Crystal, Space group, Functional, "Longitudinal electron mobility (∥ E, Monte Carlo, 600 K) [cm²/Vs]", "Electron ⟨E⟩ at 100 kV/cm, 600 K [eV]", Transient electron drift velocity averaged over the initial 50 nm at 100 kV/cm and 600 K [10⁷ cm/s], "Electron drift velocity v_d (E = 100 kV/cm, T = 600 K) [10⁷ cm/s]"
monoclinic RbNaMg3O4, Cm, ensemble Monte Carlo (on r2SCAN's valleys corrected by HSE06), 30, 0.085, 0.28, 0.29